Within PBE, orthorhombic CeFeO3 is found to have a unit-cell volume of 239.6 Å³, a number of formula units Z of 4 and a volume per atom of 11.98 Å³. Within vdW-DF-C09, orthorhombic RbLiCu2Br4 (I222) is found to have a unit-cell volume of 431.4 Å³ and a number of atoms in the cell of 16. tetragonal CoIn4 (I4/mmm) was studied in r²SCAN, where its unit-cell volume (Z = 2) equals 228.0 Å³. rhombohedral Mg2Zn3O5 (R3m) was studied in rigid-ion Morse (force field), where its unit-cell volume (hexagonal axes, 30 atoms) equals 355.0 Å³.